Calculated properties

[DFT-r2SCAN] SrMg4ZnIn2 (R-3m) (remark: metallic, and in good metals electrons carry most of the heat): B/G = 1.87, compressional wave velocity = 3.82 km/s, sound velocity v_T (shear mode) = 2.13 km/s, mean sound speed = 2.37 km/s, Debye characteristic temperature = 243 K, amorphous limit of the lattice thermal conductivity = 0.53 W/(m·K)
[r²SCAN+rVV10] AgIrTe2 (R-3m): B/G = 4.36, compressional wave velocity = 3.46 km/s, sound velocity v_T (shear mode) = 1.45 km/s, mean sound speed = 1.64 km/s, Debye characteristic temperature = 162 K, amorphous limit of the lattice thermal conductivity = 0.39 W/(m·K)
[r²SCAN+rVV10] C16H14N2O4 (P-1): B/G = 2.14, compressional wave velocity = 4.63 km/s, sound velocity v_T (shear mode) = 2.49 km/s, mean sound speed = 2.78 km/s, Debye characteristic temperature = 396 K, amorphous limit of the lattice thermal conductivity = 1.2 W/(m·K)
[DFT-r2SCAN] Zr2MoPt (P4/mmm) (remark: metallic, and in good metals electrons carry most of the heat): B/G = 3.31, compressional wave velocity = 4.73 km/s, sound velocity v_T (shear mode) = 2.20 km/s, mean sound speed = 2.47 km/s, Debye characteristic temperature = 279 K, amorphous limit of the lattice thermal conductivity = 0.73 W/(m·K)
[DFT-r2SCAN] ternary skutterudite Co2Sn3Se3: B/G = 1.48, compressional wave velocity = 4.93 km/s, sound velocity v_T (shear mode) = 2.94 km/s, mean sound speed = 3.25 km/s, Debye characteristic temperature = 352 K, amorphous limit of the lattice thermal conductivity = 0.80 W/(m·K)
[DFT-r2SCAN] TlBe2(BO3)F2 (R32): B/G = 1.57, compressional wave velocity = 4.83 km/s, sound velocity v_T (shear mode) = 2.83 km/s, mean sound speed = 3.14 km/s, Debye characteristic temperature = 404 K, amorphous limit of the lattice thermal conductivity = 1.1 W/(m·K)
[DFT-r2SCAN] LaFeN2 (P3121): B/G = 2.11, compressional wave velocity = 5.95 km/s, sound velocity v_T (shear mode) = 3.21 km/s, mean sound speed = 3.58 km/s, Debye characteristic temperature = 434 K, amorphous limit of the lattice thermal conductivity = 1.1 W/(m·K)
[DFT-r2SCAN] Ca2LaInO (P4/mmm) (remark: metallic, and in good metals electrons carry most of the heat): B/G = 1.37, compressional wave velocity = 4.99 km/s, sound velocity v_T (shear mode) = 3.03 km/s, mean sound speed = 3.35 km/s, Debye characteristic temperature = 345 K, amorphous limit of the lattice thermal conductivity = 0.73 W/(m·K)
[r²SCAN+U] NiPdV2O8 (P-3m1): B/G = 2.92, compressional wave velocity = 6.29 km/s, sound velocity v_T (shear mode) = 3.05 km/s, mean sound speed = 3.43 km/s, Debye characteristic temperature = 441 K, amorphous limit of the lattice thermal conductivity = 1.3 W/(m·K)
[DFT-r2SCAN] Ca2Au2Zn3 (C2/m) (remark: metallic, and in good metals electrons carry most of the heat): B/G = 2.82, compressional wave velocity = 3.48 km/s, sound velocity v_T (shear mode) = 1.71 km/s, mean sound speed = 1.92 km/s, Debye characteristic temperature = 210 K, amorphous limit of the lattice thermal conductivity = 0.52 W/(m·K)
[DFT-r2SCAN] Na3Mg2US6 (C2/m): B/G = 1.66, compressional wave velocity = 5.00 km/s, sound velocity v_T (shear mode) = 2.89 km/s, mean sound speed = 3.20 km/s, Debye characteristic temperature = 347 K, amorphous limit of the lattice thermal conductivity = 0.79 W/(m·K)
[DFT-r2SCAN] GdCoGa2 (Cmmm) (remark: metallic, and in good metals electrons carry most of the heat): B/G = 1.97, compressional wave velocity = 4.41 km/s, sound velocity v_T (shear mode) = 2.42 km/s, mean sound speed = 2.70 km/s, Debye characteristic temperature = 306 K, amorphous limit of the lattice thermal conductivity = 0.74 W/(m·K)
[r²SCAN+rVV10] La4AsPS2 (P2/m) (remark: metallic, and in good metals electrons carry most of the heat): B/G = 1.74, compressional wave velocity = 5.03 km/s, sound velocity v_T (shear mode) = 2.87 km/s, mean sound speed = 3.19 km/s, Debye characteristic temperature = 317 K, amorphous limit of the lattice thermal conductivity = 0.67 W/(m·K)
[DFT-r2SCAN] Sc2MgRu (P4/mmm) (remark: metallic, and in good metals electrons carry most of the heat): B/G = 1.74, compressional wave velocity = 5.42 km/s, sound velocity v_T (shear mode) = 3.09 km/s, mean sound speed = 3.44 km/s, Debye characteristic temperature = 375 K, amorphous limit of the lattice thermal conductivity = 0.87 W/(m·K)
[DFT-r2SCAN] K2Te2O5 (potassium pyrotellurite) (P2_1/c): B/G = 1.83, compressional wave velocity = 3.60 km/s, sound velocity v_T (shear mode) = 2.03 km/s, mean sound speed = 2.25 km/s, Debye characteristic temperature = 256 K, amorphous limit of the lattice thermal conductivity = 0.62 W/(m·K)
[DFT-r2SCAN] GeAs2O7 (P-1): B/G = 1.82, compressional wave velocity = 5.44 km/s, sound velocity v_T (shear mode) = 3.06 km/s, mean sound speed = 3.41 km/s, Debye characteristic temperature = 432 K, amorphous limit of the lattice thermal conductivity = 1.2 W/(m·K)
[DFT-r2SCAN] HfIrPdAl (F-43m) (remark: metallic, and in good metals electrons carry most of the heat): B/G = 5.91, compressional wave velocity = 4.32 km/s, sound velocity v_T (shear mode) = 1.61 km/s, mean sound speed = 1.82 km/s, Debye characteristic temperature = 216 K, amorphous limit of the lattice thermal conductivity = 0.66 W/(m·K)
[DFT-r2SCAN] Sr2CaAl2P4 (C2/m): B/G = 1.66, compressional wave velocity = 5.53 km/s, sound velocity v_T (shear mode) = 3.20 km/s, mean sound speed = 3.55 km/s, Debye characteristic temperature = 369 K, amorphous limit of the lattice thermal conductivity = 0.81 W/(m·K)
[DFT-r2SCAN] HgAsP (P1): B/G = 2.02, compressional wave velocity = 2.75 km/s, sound velocity v_T (shear mode) = 1.50 km/s, mean sound speed = 1.68 km/s, Debye characteristic temperature = 173 K, amorphous limit of the lattice thermal conductivity = 0.38 W/(m·K)
[DFT-r2SCAN] Co2RhAl8 (Immm) (remark: metallic, and in good metals electrons carry most of the heat): B/G = 1.92, compressional wave velocity = 7.15 km/s, sound velocity v_T (shear mode) = 3.96 km/s, mean sound speed = 4.41 km/s, Debye characteristic temperature = 548 K, amorphous limit of the lattice thermal conductivity = 1.5 W/(m·K)
[r²SCAN+rVV10] YSe3 (Cmcm) (remark: metallic, and in good metals electrons carry most of the heat): B/G = 1.77, compressional wave velocity = 4.10 km/s, sound velocity v_T (shear mode) = 2.32 km/s, mean sound speed = 2.58 km/s, Debye characteristic temperature = 270 K, amorphous limit of the lattice thermal conductivity = 0.60 W/(m·K)
[r²SCAN+rVV10] C6H8N2O2 (P21/c): B/G = 2.26, compressional wave velocity = 4.13 km/s, sound velocity v_T (shear mode) = 2.18 km/s, mean sound speed = 2.43 km/s, Debye characteristic temperature = 358 K, amorphous limit of the lattice thermal conductivity = 1.2 W/(m·K)
[DFT-r2SCAN] Sr4PdGa3 (Pmm2) (remark: metallic, and in good metals electrons carry most of the heat): B/G = 1.94, compressional wave velocity = 3.52 km/s, sound velocity v_T (shear mode) = 1.95 km/s, mean sound speed = 2.17 km/s, Debye characteristic temperature = 207 K, amorphous limit of the lattice thermal conductivity = 0.42 W/(m·K)
[DFT-r2SCAN] Zr3O3N2 (Cm): B/G = 2.53, compressional wave velocity = 7.45 km/s, sound velocity v_T (shear mode) = 3.79 km/s, mean sound speed = 4.25 km/s, Debye characteristic temperature = 520 K, amorphous limit of the lattice thermal conductivity = 1.4 W/(m·K)